Simulation summary

Ba1 O6 Se2 Zn1 (P2₁/c) | r2SCAN | linear pressure coefficient of E_g: -91.9 meV/GPa | computed band gap volume deformation potential: 2.76 eV | computed direct band gap deformation potential ∂E_g,dir/∂ln V: 3.19 eV | bulk modulus B: 30.0 GPa
Mg1 S3 Si1 (P2₁/m) | r²SCAN+rVV10 | linear pressure coefficient of E_g: 29.3 meV/GPa | computed band gap volume deformation potential: -0.64 eV | computed direct band gap deformation potential ∂E_g,dir/∂ln V: 0.19 eV | bulk modulus B: 21.7 GPa
I3 O1 W1 (P4₂/mnm) | r²SCAN+U+rVV10 | linear pressure coefficient of E_g: 16.6 meV/GPa | computed band gap volume deformation potential: -0.29 eV | computed direct band gap deformation potential ∂E_g,dir/∂ln V: 0.07 eV | logarithmic volume derivative of the magnetic moment: 0.47 | bulk modulus B: 17.4 GPa